Calculated properties

## Hf3O3N2 (Cmcm), interstitial H, in the growth that favours it most
r2SCAN with HSE06 band edges results
remark: further charges may be stable
formation energy with Fermi level in mid gap: 1.00 eV

## Ag2CdGeTe2Se2 (C2), N on Te's site, in the growth that favours it most
r2SCAN+rVV10 with HSE06 band edges results
formation energy with Fermi level in mid gap: 3.28 eV

## ZnAlAsSe (R3m), As vacancy, in the growth that favours it most
r2SCAN with HSE06 band edges results
remark: further charges may be stable
formation energy with Fermi level in mid gap: 3.29 eV

## rhombohedral MoSc₆O₁₂ (R-3), F on the O site, site 18f at 0.03 0.18 0.88, in the growth that favours it most
r2SCAN with HSE06 band edges results
remark: further charges may be stable
formation energy with Fermi level in mid gap: -0.86 eV

## tetragonal InAsS₄ (I-4), H interstitial defect, in the growth that favours it most
r2SCAN+rVV10 with HSE06 band edges results
remark: further charges may be stable
formation energy with Fermi level in mid gap: 0.96 eV

## hexagonal diamond silicon (P6₃/mmc), N on a lattice site, in the growth that favours it most
r2SCAN with HSE06 band edges results
formation energy with Fermi level in mid gap: 3.83 eV

## TmAgSe2 (P212121), interstitial Tm, in the growth that favours it most
r2SCAN with HSE06 band edges results
remark: From another starting structure this defect rearranged the whole cell, so a lower form exists, its energies are upper limits, and its levels may be wrong
formation energy with Fermi level in mid gap: 3.42 eV

## trigonal MgSr₂H₆ (P-3m1), Mg vacancy, in equilibrium with the phases into which the crystal would decompose
r2SCAN with HSE06 band edges results
remark: further charges may be stable
formation energy with Fermi level in mid gap: 2.46 eV

## triclinic Al₃GaO₆ (P-1), Si on the Ga site, in the growth that favours it most
r2SCAN with HSE06 band edges results
remark: further charges may be stable
formation energy with Fermi level in mid gap: -0.16 eV

## tetragonal AlCd₂AgO₄ (I-42m), O vacancy, in equilibrium with the phases into which the crystal would decompose
r2SCAN with HSE06 band edges results
remark: further charges may be stable
formation energy with Fermi level in mid gap: 2.13 eV

## YAM (YAM), Y vacancy, site 4e at 0.34 0.13 0.94, in the growth that favours it most
r2SCAN with HSE06 band edges results
remark: further charges may be stable
formation energy with Fermi level in mid gap: 2.11 eV

## orthorhombic Ti₂ZrPb₃O₉ (Pmm2), Tl on the Pb site, site 2g at 0 0.33 0.0, in the growth that favours it most
r2SCAN with HSE06 band edges results
formation energy with Fermi level in mid gap: -0.06 eV

## kyawthuite (bismuth antimonate), Pb on the Bi site, in the growth that favours it most
r2SCAN with HSE06 band edges results
formation energy with Fermi level in mid gap: 0.69 eV

## tetragonal InAgGeTe₄ (I-4), Pr on the Ag site, in the growth that favours it most
r2SCAN+rVV10 with HSE06 band edges results
remark: further charges may be stable
formation energy with Fermi level in mid gap: 2.70 eV

## triclinic silver dimolybdate, Ag vacancy, site 2i at 0.21 0.21 0.23, in equilibrium with the phases into which the crystal would decompose
r2SCAN with HSE06 band edges results
remark: further charges may be stable
formation energy with Fermi level in mid gap: 0.40 eV

## 1T-zirconium disulfide (P-3m1), O on the S site, in the growth that favours it most
r2SCAN+rVV10 with HSE06 band edges results
formation energy with Fermi level in mid gap: 0.70 eV